Calculated properties

| Compound | Space group | Case | Theory | Remark | Result |
|---|---|---|---|---|---|
| C6 Si2 Ta3 Ti1 | P3m1, No. 156 | - | PET-OMAD-S (machine-learned potential) | - | average volume per atom 12.6 Å3/atom |
| LaPdAsO | P4/nmm | (100) surface, ending in LaPdAsO over LaPdAsO | r²SCAN | - | La surface-atom displacement along the outward normal, referenced to the slab center -0.21 Å; Pd surface-atom displacement along the outward normal, referenced to the slab center -0.20 Å; As surface-atom displacement along the outward normal, referenced to the slab center 0.19 Å; O surface-atom displacement along the outward normal, referenced to the slab center -0.15 Å |
| Ba2 In1 S5 Y1 | Cmc2₁, No. 36 | - | r2SCAN and r2SCAN+rVV10 | signs depend on the cell's orientation | electro-optic coefficient r13 1.65 pm/V; electro-optic coefficient r51 1.64 pm/V; electro-optic coefficient r23 -0.81 pm/V; electro-optic coefficient r42 -0.63 pm/V; electro-optic coefficient r33 -0.29 pm/V |
| NaSbTeO6 | P312 | - | r2SCAN+rVV10 | - | bulk elastic modulus 73 GPa |